| Compound | Space group | Functional | Result | experiment |
|---|---|---|---|---|
| CsAu2As | R-3m | r2SCAN | volumetric mass density 6.64 g/cm³; energy above the convex hull of competing phases -12 meV atom⁻¹; cohesion energy 3.02 eV/atom | - |
| Ca3(CN2)S2 | P63/mmc | r2SCAN | volumetric mass density 2.46 g/cm³; energy above the convex hull of competing phases 28 meV atom⁻¹; cohesion energy 5.38 eV/atom | - |
| CsUNbO6 | P21/c, no. 14 | r2SCAN+U | volumetric mass density 5.42 g/cm³; energy above the convex hull of competing phases -24 meV atom⁻¹ | - |
| NaTl2F4 | C2/m, no. 12 | r2SCAN+rVV10 | volumetric mass density 7.00 g/cm³; energy above the convex hull of competing phases 43 meV atom⁻¹; cohesion energy 3.59 eV/atom | - |
| PbHfO4 | P21212, no. 18 | r2SCAN | volumetric mass density 9.67 g/cm³; energy above the convex hull of competing phases 32 meV atom⁻¹; cohesion energy 5.77 eV/atom | - |
| K2CoPdF6 | P-1, no. 2 | r2SCAN+U | volumetric mass density 4.04 g/cm³; energy above the convex hull of competing phases 49 meV atom⁻¹ | - |
| NaCl-type LaAs | - | HSE06 | volumetric mass density 6.01 g/cm³; energy above the convex hull of competing phases -251 meV atom⁻¹ | - |
| tetragonal LiYO2 | I41/amd, no. 141 | r2SCAN | volumetric mass density 4.16 g/cm³; energy above the convex hull of competing phases 30 meV atom⁻¹; cohesion energy 5.98 eV/atom | LiYO2 (phase not stated): density 4.12 g/cm³ |
| Ti2Ge2SbTe | P4/nmm, no. 129 | r2SCAN | volumetric mass density 6.72 g/cm³; energy above the convex hull of competing phases 5 meV atom⁻¹; cohesion energy 4.19 eV/atom; DOS at the Fermi level 0.28 per eV per atom | - |
| NaEu2InSe4 | Cmmm, no. 65 | r2SCAN+rVV10 | volumetric mass density 5.90 g/cm³; cohesion energy 4.06 eV/atom; DOS at the Fermi level 0.85 per eV per atom | - |
| Li2MgRu | Fm-3m, no. 225 | r2SCAN | volumetric mass density 4.07 g/cm³; DOS at the Fermi level 0.589 per eV per atom | - |
| LiMnO4·3H2O | P63mc, no. 186 | r2SCAN+rVV10 | volumetric mass density 2.28 g/cm³; energy above the convex hull of competing phases 43 meV atom⁻¹; cohesion energy 3.87 eV/atom | density 2.06 g/cm³ (hexagonal, 298 K) |
| LaHfRh2 | Cmcm, no. 63 | r2SCAN+rVV10 | volumetric mass density 10.72 g/cm³; cohesion energy 6.46 eV/atom; DOS at the Fermi level 0.57 per eV per atom | - |
| Cs2SnI4Br2 | I4/mmm | r2SCAN+rVV10 | volumetric mass density 4.76 g/cm³; energy above the convex hull of competing phases 9 meV atom⁻¹; cohesion energy 2.73 eV/atom | - |
| Ta2BeB6 | P6mm, no. 183 | r2SCAN | volumetric mass density 9.11 g/cm³; cohesion energy 6.77 eV/atom; DOS at the Fermi level 0.16 per eV per atom | - |
| Li2Ca | P6222, no. 180 | r2SCAN | volumetric mass density 1.03 g/cm³; energy above the convex hull of competing phases 79 meV atom⁻¹; cohesion energy 1.69 eV/atom; DOS at the Fermi level 0.80 per eV per atom | - |
| KCr2SbO6 | P6322, no. 182 | r2SCAN | volumetric mass density 4.17 g/cm³; energy above the convex hull of competing phases 471 meV atom⁻¹; cohesion energy 4.38 eV/atom | - |
| CrHf(BO3)2 | P-1, no. 2 | PBE | volumetric mass density 5.44 g/cm³; energy above the convex hull of competing phases 86 meV atom⁻¹; cohesion energy 6.65 eV/atom | - |
| ZrMoC2 | P-6m2, no. 187 | PBEsol | volumetric mass density 7.851 g/cm³; mean distance to the closest neighbouring atom 2.203 Å; lattice parameter a 3.098 Å; cell parameter along the c axis 5.374 Å; Mo-site bond length averaged over the 6 nearest neighbours 2.168 Å | - |
| CsBiSiS4 | P21/c | r2SCAN+rVV10 | volumetric mass density 4.24 g/cm³; energy above the convex hull of competing phases -30 meV atom⁻¹; cohesion energy 3.89 eV/atom | density 4.225 g/cm³ (monoclinic, 153 K, from X-ray cell) |
| Rb2NiH4 | I4/mmm, no. 139 | r2SCAN | volumetric mass density 2.80 g/cm³; energy above the convex hull of competing phases 4 meV atom⁻¹; cohesion energy 2.45 eV/atom | - |
| elpasolite Rb2NaLuF6 | - | r2SCAN | volumetric mass density 4.77 g/cm³; energy above the convex hull of competing phases -16 meV atom⁻¹; cohesion energy 4.79 eV/atom | - |
| NaSmNiO4 | I4mm, no. 107 | r2SCAN | volumetric mass density 6.20 g/cm³; energy above the convex hull of competing phases 70 meV atom⁻¹; DOS at the Fermi level 0.11 per eV per atom | - |
| CaSO4 | P6222 | r2SCAN | volumetric mass density 2.55 g/cm³; energy above the convex hull of competing phases 13 meV atom⁻¹; cohesion energy 5.11 eV/atom | density 2.61 g/cm³ (soluble anhydrite, 298 K); CaSO4 (Cmcm): cohesive energy 2887.8 kJ/mol (298.15 K, enthalpy of atomisation at 298 K) |